formula	space group	system	functional	remark	result	observed
monoclinic Ba₇Pd₄Au	#8	-	DFT-r2SCAN	-	states at the Fermi level 0.53 per eV per atom	-
lisiguangite (BiCuPtS₃)	-	point defect Hᵢ	DFT-HSE06	-	transition level above valence band (+1/-1) 1.12 eV; transition level below conduction band (+1/-1) 0.16 eV	-
hexagonal YAgZn	#194	-	DFT-r2SCAN	-	resistivity times mean free path along worst axis 10.9 ×10⁻¹⁶ Ω m²	-
monoclinic Ag₂Ni(BO₃)₂	#12	-	r2SCAN+U shifted to the HSE06 gap	-	calculated onset above band gap 0.34 eV; onset of direct absorption at 10 per μm 1.69 eV; efficiency of an ideal solar cell 0.5 μm thick by direct absorption 23.3 %	-
tetragonal NaPrO₂	#141	point defect Naᵢ, growth conditions giving the lowest defect formation energy	r2SCAN with HSE06 band edges	further charges may be stable	formation energy with Fermi level at valence band top (charge +1) -2.39 eV	-
L12-ordered CrPt₃	-	(001)-plane biaxial strain: -1.5%	DFT (LDA)	doubtful	mean Fermi velocity 3.059 10⁵ m/s	-
tetragonal LuB₂C₂	#127	-	HSE06 + SOC	-	undoped conductivity over relaxation time (a, 300 K) 650 ×10¹⁸ per Ω m s; undoped conductivity over relaxation time (a, 600 K) 650 ×10¹⁸ per Ω m s; undoped conductivity over relaxation time (a, 900 K) 650 ×10¹⁸ per Ω m s; undoped conductivity over relaxation time (c, 300 K) 590 ×10¹⁸ per Ω m s; undoped conductivity over relaxation time (c, 600 K) 590 ×10¹⁸ per Ω m s; undoped conductivity over relaxation time (c, 900 K) 600 ×10¹⁸ per Ω m s	-
film of Mo(110) (Im-3m) on ZnS(110) (F-43m)	-	-	r2SCAN+rVV10 with HSE06 band edges	this method failed a lab check: a barrier's change between two metals on one substrate	electron barrier 0.823 eV; hole barrier 2.58 eV	-
In3GaAlN5	R3m	-	DFT-PBEsol	-	lowest optical phonon at the zone centre (negative if imaginary) 57.41 cm⁻¹	-
Ca4Ir4SO13	P1	middle pair	MACE-MPA-0 (machine-learned potential)	doubtful: the cells may differ in a second way, such as a distortion that only some of them made, so their differences needn't come from the stated change	interaction energy of the pair (negative for attraction) 0.826 eV	-
Li7NpO6	R3	-	DFT-r2SCAN	-	effective density of valence states at 300 K 1.9e+21 per cm³; distance to the next valence band of its spin 0.37 eV; distance to the valence top of the other spin 2.03 eV	-
LaCu₂(10-10) (P6/mmm) on Bi₂O₂Te(101) (I4/mmm)	-	-	r2SCAN+rVV10	-	shortest distance across 2.24 Å	-
2H-aluminum nitride	-	C_N–Ca_Al	DFT-r2SCAN	C_N–Ca_Al(+4) may not be converged	metastable transition level above valence band (+4/+3) 0.47 eV	-
LaRh(010) (Cmcm) on Fe₂B(101) (I4/mcm)	-	-	r2SCAN+rVV10	-	work of separation 2.65 J/m²; shortest distance across 2.18 Å; contact potential -1.29 eV	-
AuCu₃/ZnO(000-1)	-	-	r2SCAN with HSE06 band edges	this method failed its lab check	electron barrier 0.45 eV; hole barrier 2.05 eV	-
MgO	Ibam	at 600 K	DFT-r2SCAN	-	median speed (heat carriers along the best direction) 4.8 km/s; median lifetime (heat carriers along the best direction) 4.4 ps	-
monoclinic ScNaS₂O₈	#12	-	DFT-HSE06	-	calculated smallest direct gap 6.114 eV; median energy of the optical transitions 13.86 eV	-
rhombohedral BaBe₂VF₈	#148	-	r2SCAN+U	-	energy above hull 9 meV/atom; density 4.08 g/cm³	-
tetragonal Na₂UNbO₆	#99	-	DFT-HSE06	-	calculated least direct gap 3.61 eV	-
orthorhombic Ti₂Mn₃Si₄	#64	-	DFT-r2SCAN	-	electrons per atom (filled shells, Ti 3d) 3.0; band centre from the Fermi level (filled shells, Ti 3d) -1.97 eV; electrons per atom (filled shells, Mn 3d) 6.0; band centre from the Fermi level (filled shells, Mn 3d) -2.10 eV; electrons per atom (filled shells, Si 3p) 3.0; band centre from the Fermi level (filled shells, Si 3p) -4.16 eV	-
orthorhombic K₂Na₃SiP₃	#62	-	r2SCAN+rVV10	-	hole mass (along a) 2.7 m_e; hole mass (along c) 6.3 m_e; hole mass (along b) 16 m_e	-
rhombohedral Hf₂NiGa₃	#166	-	DFT-r2SCAN	-	magnetic moment 0.00 μB/atom	-
Ca2HgO3	P-3m1	-	LDA+U	-	calculated band gap 1.24 eV	-
BaMg3(CO3)4	R32	-	DFT-r2SCAN	-	electrons per atom (filled shells, Ba 5p) 5.9; band centre from the valence band top (filled shells, Ba 5p) -10.47 eV; electrons per atom (filled shells, C 2p) 1.4; band centre from the valence band top (filled shells, C 2p) -6.21 eV; electrons per atom (filled shells, O 2p) 4.9; band centre from the valence band top (filled shells, O 2p) -3.41 eV	-
tetragonal Ba₂SnVO₆	#139	-	r2SCAN+U and HSE06	-	strongest infrared line 257 cm-1; strongest infrared line's intensity 4160 km/mol; total infrared intensity 12763 km/mol; highest polar longitudinal frequency 744 cm-1	-
orthorhombic LaYRh₂	#38	-	DFT-r2SCAN	-	field gradient Vzz (La) 3.02 ×10²¹ V/m²; field gradient's asymmetry (La) 0.40; quadrupole coupling size (La) 15.1 MHz; highest NQR line (La) 3.18 MHz; field gradient Vzz (Y) -3.23 ×10²¹ V/m²; field gradient's asymmetry (Y) 0.12	-
FePO4	P6422	-	r2SCAN+U	has imaginary modes	most imaginary phonon frequency -76 cm-1; highest phonon frequency 1217 cm-1	-
Cd2V3O8	C2/m	-	DFT-PBEsol	-	formation energy -2.04 eV/atom	-
rhombohedral cadmium chloride (CdCl₂)	#166	-	revPBE	it relaxed far from the starting structure	formation energy -1.08 eV/atom	formation enthalpy = -394 kJ/mol
In₀.₃₇₅Ga₀.₆₂₅As₀.₃₁₂₅P₀.₆₈₇₅/In₀.₁₂₅Al₀.₈₇₅P heterostructure, (001) orientation, at the in-plane lattice constant of GaAs	-	-	HSE06 + SOC	-	electron barrier from the first layer into the second -0.227 eV; hole barrier from the first layer into the second 0.565 eV; calculated first layer's gap 1.61 eV; calculated second layer's gap 1.95 eV	-
GdAu2Ge2	I4/mmm	-	PET-OMat-S (machine-learned potential)	without LO-TO splitting	highest zone-center phonon 256 cm-1	-
cubic lithium aluminum nitride (Li₃AlN₂)	#206	-	DFT-r2SCAN	-	electronic permittivity 4.20; ionic permittivity 4.81; refractive index 2.05; birefringence 0.000; reflectance below the gap 0.118; electronic polarisability 6.45 Å³ per formula unit	-